Calculated properties

formula	space group	theory	NN Cr–Se separation [Å]	NN Au–Se separation [Å]
AuCr4Se8	No. 216	DFT (r2SCAN)	2.48	2.50